Calculated properties

We ran DFT-r2SCAN on monoclinic Na(H2SeO3)(HSeO3) (Pc, monoclinic) and found that its energy above hull (E_hull) is 51 meV atom⁻¹, its energy of cohesion is 3.55 eV atom⁻¹ and its ρ is 3.09 g/cm³. Experimentally, Na(H2SeO3)(HSeO3) (P21/c) has a density of 3.18 g/cm³ (298 K, X-ray density, X-ray diffraction).
We ran DFT-r2SCAN on tetragonal VCoGa2 (P4/mmm, tetragonal) and found that its ratio of absorption cross-section to particle volume for a small sphere suspended in water at wavelengths of 400 to 700 nm is 16 μm²/μm³ and its ratio of absorption cross-section to particle volume for a small sphere suspended in water at wavelengths of 700 to 1350 nm is 5.5 μm²/μm³.
When orthorhombic La3Rh2Ge3 (Cmcm, orthorhombic) is calculated with DFT-r2SCAN, the ratio of absorption cross-section to particle volume for a small sphere suspended in water at wavelengths of 400 to 700 nm is 16 μm²/μm³ and the ratio of absorption cross-section to particle volume for a small sphere suspended in water at wavelengths of 700 to 1350 nm is 6.6 μm²/μm³.
When orthorhombic beryllium hydride (Ibam, orthorhombic) is calculated with HSE06+D3, the calculated direct band gap is 6.12 eV, the ρ is 0.66 g/cm³ and the decomposition energy (negative if stable) is 64 meV atom⁻¹. Experimentally, BeH2 (amorphous) has a density of 0.65 g/cm³ (298 K).
We ran HSEsol on Fe4Pd6ZnAg (I4/mmm) and found that its average DOS within approximately ±0.4 eV of the Fermi level is 0.309 states/eV per atom, its spin polarisation of the electronic states near the Fermi level is -42.56 %, its maximum site-projected spin moment is 3.649 Bohr magnetons and its alloy formation enthalpy from the P4/mmm parent compounds Fe2Pd3Zn and Fe2Pd3Ag is -9.193 meV atom⁻¹.
When Li2ZnSi (F-43m) is calculated with PET-OMAD-S (machine-learned potential), the min. optical phonon freq. at Γ (imag. as negative) is 217.4 cm-1.
We ran r2SCAN+U on orthorhombic CaYCr2O8 (F222, orthorhombic) and found that its K0 is 112 GPa.
When ScNi5Al7 (Imm2) is calculated with DFT-r2SCAN, the K0 is 146 GPa.
When orthorhombic CdBeS2 (Pmc21, orthorhombic) is calculated with DFT-r2SCAN (remark: without LO-TO splitting), the highest-frequency Γ mode without LO–TO splitting is 570 cm-1.
When monoclinic lead phosphate (C2/c, monoclinic) is calculated with DFT-r2SCAN, the average vibrational frequency of the lead atoms is 74 cm-1, the average vibrational frequency of the phosphorus atoms is 618 cm-1 and the average vibrational frequency of the oxygen atoms is 459 cm-1.
When Ga2AsS4 (P4/nnc) is calculated with DFT-r2SCAN, the formation energy is -0.6 eV atom⁻¹.
We ran mBEEF on monoclinic Rb2PdHg2Cl8 (C2/m, monoclinic) (shear strain of +2.25% between the [010] and [001] directions) and found that its energy difference ΔE with respect to the unstrained lattice is 0.176 meV atom⁻¹ and its shear stress is 0.081 GPa.
When tetragonal AlGaSe5 (I-4, tetragonal) is calculated with DFT-r2SCAN, the static dielectric constant κ is 24.
When the point defect S(N) in monoclinic barium azide (P21/m, monoclinic) (Wyckoff 2e, x = 0.78, y = 0.25, z = 0.58) is calculated with r2SCAN with HSE06 band edges (remark: further charges may be stable), the zero-phonon transition energy for hole capture by the q = -1 defect is 2.72 eV, the relaxation energy for hole capture in charge state -1 is 0.96 eV, the average phonon energy for hole capture in charge state -1 is 68 meV, the free-to-bound emission peak (radiative hole capture, initial q = -1) is 1.77 eV and the photoluminescence linewidth at 300 K for recombination of a valence-band hole with the defect in charge state -1 is 0.65 eV.
When tetragonal LuInOSe2 (P4/nmm, tetragonal) is calculated with DFT-r2SCAN, the formation energy is -1.9 eV atom⁻¹.
We ran DFT-r2SCAN on hexagonal Hf2Ni3Al (P63/mmc, hexagonal) and found that its formation energy is -0.5 eV atom⁻¹.